{"compound": "rock salt BaS", "system": "+1.5% (111) biaxial strain, out-of-plane dimension fixed", "method": "PBEsol", "energy relative to the unstrained cell [meV/atom]": 3.931, "mean in-plane stress, positive in tension [GPa]": 1.483}
{"compound": "CuPt-ordered InP0.5As0.5", "system": "+2% (0001) biaxial strain, out-of-plane dimension fixed", "method": "PBE", "energy relative to the unstrained cell [meV/atom]": 8.800, "mean in-plane stress, positive in tension [GPa]": 2.370}
{"compound": "ZnSiN2", "space_group": "P3m1", "system": "+2% biaxial strain in the (0001) plane", "method": "PET-OMat-S (machine-learned potential)", "energy relative to the unstrained cell [meV/atom]": 9.594, "mean in-plane stress, positive in tension [GPa]": 7.074}
{"compound": "fcc Li", "system": "+3.6% (110) biaxial strain, out-of-plane dimension fixed", "method": "MEAM (force field)", "energy relative to the unstrained cell [meV/atom]": 5.047, "mean in-plane stress, positive in tension [GPa]": 0.988}
{"compound": "NiB", "space_group": "P63/mmc", "system": "+3% (0001) biaxial strain", "method": "PET-OMat-S (machine-learned potential)", "energy relative to the unstrained cell [meV/atom]": 16.14, "mean in-plane stress, positive in tension [GPa]": 9.824}
{"compound": "ceria (CeO2)", "space_group": "Fm-3m", "system": "+0.75% biaxial strain in the (001) plane", "method": "PBEsol", "energy relative to the unstrained cell [meV/atom]": 1.566, "mean in-plane stress, positive in tension [GPa]": 2.936}
{"compound": "Ca3BN3", "space_group": "P4/mmm", "system": "-2.4% (001) biaxial strain", "method": "MS2", "energy relative to the unstrained cell [meV/atom]": 11.62, "mean in-plane stress, positive in tension [GPa]": -5.202}
{"compound": "ordered Sn0.5Ge0.25Si0.25", "space_group": "P-4m2", "system": "+3.6% (001) biaxial strain", "method": "GFN1-xTB (tight binding)", "energy relative to the unstrained cell [meV/atom]": 15.63, "mean in-plane stress, positive in tension [GPa]": 2.462}
{"compound": "ordered In0.75Ga0.25N", "space_group": "Pm", "system": "+2% (010) biaxial strain, out-of-plane dimension fixed", "method": "PBEsol", "energy relative to the unstrained cell [meV/atom]": 11.05, "mean in-plane stress, positive in tension [GPa]": 6.185}
{"compound": "hexagonal-diamond Ge", "space_group": "P63/mmc", "system": "-1.2% (0001) biaxial strain", "method": "GFN1-xTB (tight binding)", "energy relative to the unstrained cell [meV/atom]": 3.430, "mean in-plane stress, positive in tension [GPa]": -1.859}
{"compound": "c-BP", "system": "-1% [111] uniaxial strain", "method": "LDA", "energy relative to the unstrained cell [meV/atom]": 1.536, "uniaxial stress, positive in tension [GPa]": -4.376}
{"compound": "HfIr3", "space_group": "Pm-3m", "system": "+1.2% biaxial strain in the (001) plane", "method": "PET-OMAD-S (machine-learned potential)", "energy relative to the unstrained cell [meV/atom]": 5.529, "mean in-plane stress, positive in tension [GPa]": 4.729}